DFT results

compound; symmetry; functional; result
hafnium zirconium tantalum sulfide (HfZrTaS6); Cm; rev-vdW-DF2; unit cell volume (Z = 2) 377.7 Å³
barium strontium hafnium oxide (BaSrHf2O6); P4/mmm; SevenNet-0 (machine-learned potential); "unit-cell volume 145.1 Å³; number of formula units Z 1"
hexagonal graphite (carbon); -; HSE06+D3; unit-cell volume (4 atoms) 35.12 Å³
Mg13Fe; C2/m; DFT (r2SCAN); "volume of the conventional unit cell 607.0 Å³; number of formula units Z 2; volume per atom 21.68 Å³"